{"compound": "TiCu2Al", "space_group": "F-43m, no. 216", "method": "SOGGA11", "unit-cell volume (16 atoms) [Å³]": 232.8}
{"compound": "ScAlN2", "space_group": "C2/m", "method": "PET-OMAD-S (machine-learned potential)", "unit-cell volume [Å³]": 236.2, "number of atoms in the cell": 24}
{"compound": "Ni3Cu5", "space_group": "P2/m, no. 10", "method": "EAM (force field)", "unit-cell volume [Å³]": 91.80, "number of atoms in the cell": 8, "volume per atom [Å³]": 11.47}
{"compound": "Pb2MgS2Se", "space_group": "P3m1, no. 156", "method": "PET-OMAD-S (machine-learned potential)", "volume of the unit cell [Å³]": 143.0, "number of formula units Z": 1, "volume per atom [Å³]": 23.83}
{"compound": "CuCdAlTe3", "space_group": "Cm, no. 8", "method": "DFT-PBEsol", "unit cell volume [Å³]": 349.0, "number of formula units Z": 2}
{"compound": "Sr2GaSiN", "space_group": "P21/m, no. 11", "method": "SOGGA11", "unit cell volume [Å³]": 245.1, "number of atoms in the cell": 10}
{"compound": "Li2Co(SO4)F2", "space_group": "P-1, no. 2", "method": "DFT (r2SCAN)", "unit cell volume (20 atoms) [Å³]": 201.2}
{"compound": "AlP", "space_group": "P-6m2, no. 187", "method": "MACE-MPA-0 (machine-learned potential)", "unit cell volume (Z = 1) [Å³]": 32.82}
{"compound": "MnFeTe4", "space_group": "C2/m", "method": "r²SCAN+rVV10", "cell volume (12 atoms) [Å³]": 306.0}
{"compound": "MnRe2O8", "space_group": "P-3m1, no. 164", "method": "rVV10", "remark": "not the ground state", "unit cell volume [Å³]": 178.7, "number of atoms in the cell": 11, "volume per atom [Å³]": 16.25}
{"compound": "Mg3Zn2Sn", "space_group": "P4/mmm", "method": "SOGGA", "cell volume V (Z = 1) [Å³]": 115.0}
{"compound": "hexagonal diamond Si", "space_group": "P63/mmc", "method": "GFN1-xTB (tight binding)", "unit cell volume [Å³]": 88.11, "number of atoms in the cell": 4}
{"compound": "C14H4Te12", "space_group": "P-1, no. 2", "method": "rVV10", "unit cell volume (30 atoms) [Å³]": 628.8}
{"compound": "Ca3Ni4Ga4", "space_group": "I-43m", "method": "DFT (r2SCAN)", "unit-cell volume (Z = 2) [Å³]": 393.1}
{"compound": "La3YCu28O48", "space_group": "Fm-3, no. 202", "method": "r²SCAN+U", "unit-cell volume (320 atoms) [Å³]": 3094}
{"compound": "HfGeS3", "space_group": "Pnma, no. 62", "method": "HSE06+D3", "conventional cell volume (Z = 4) [Å³]": 434.4}
{"compound": "SnWO5", "space_group": "I4mm, no. 107", "method": "DFT (LDA)", "cell volume V [Å³]": 254.6, "number of atoms in the cell": 14, "volume per atom [Å³]": 18.19}
{"compound": "Zr3SnC4", "space_group": "P-43m, no. 215", "method": "DFT-PBE", "unit cell volume (8 atoms) [Å³]": 132.9}
{"compound": "LiAuO", "space_group": "I4/mmm, no. 139", "method": "DFT (r2SCAN)", "cell volume V [Å³]": 320.9, "number of formula units Z": 8}
{"compound": "ordered Rb2Te0.5Se0.5S2", "space_group": "Cm, no. 8", "method": "optB88-vdW", "unit cell volume [Å³]": 634.0, "number of atoms in the cell": 20}
{"compound": "TlSrI3", "space_group": "Cmcm, no. 63", "method": "PET-MAD-S 1.6 (machine-learned potential)", "unit cell volume (20 atoms) [Å³]": 867.0, "volume per atom [Å³]": 43.35}
{"compound": "CaCo2Sn2", "space_group": "I4/mmm", "method": "HISS+SOC", "cell volume [Å³]": 195.7, "number of atoms in the cell": 10}
{"compound": "rhombohedral Sb", "method": "PET-OMat-S (machine-learned potential)", "unit cell volume (hexagonal axes, 6 atoms) [Å³]": 192.3, "volume per atom [Å³]": 32.04}
{"compound": "MgAg4P2", "space_group": "P42/mnm, no. 136", "method": "PET-OMAD-S (machine-learned potential)", "unit cell volume [Å³]": 249.6, "number of atoms in the cell": 14}
{"compound": "SrSnS2", "space_group": "Pmm2", "method": "MACE-MPA-0 (machine-learned potential)", "cell volume V [Å³]": 108.1, "number of atoms in the cell": 4, "volume per atom [Å³]": 27.04}
{"compound": "inyoite (CaB3O3(OH)5·4H2O)", "method": "optB86b-vdW", "remark": "it relaxed far from the starting structure", "cell volume V (116 atoms) [Å³]": 948.9, "volume per atom [Å³]": 8.180}
{"compound": "Be8Ge8SbAs3P12", "space_group": "C2", "method": "r²SCANh", "conventional cell volume [Å³]": 1166, "number of formula units Z": 2}
{"compound": "LaZnPN", "space_group": "R3m, no. 160", "method": "HSEsol+SOC", "cell volume (hexagonal axes, 12 atoms) [Å³]": 232.6}
{"compound": "Ta4ZnAlN2", "space_group": "P-6m2", "method": "HSEsol", "unit cell volume [Å³]": 107.6, "number of formula units Z": 1}
{"compound": "FeNi3Ge4", "space_group": "R3, no. 146", "method": "DFT (r2SCAN)", "unit cell volume (hexagonal axes) [Å³]": 304.8, "number of atoms in the cell": 24}
{"compound": "WFeIr6", "space_group": "P4/mmm, no. 123", "method": "hybrid DFT (HSE06)", "cell volume V (Z = 1) [Å³]": 112.5}
{"compound": "Ba3Pd2Ge4", "space_group": "C2/m, no. 12", "method": "DFT-PBEsol", "volume of the unit cell (18 atoms) [Å³]": 471.0}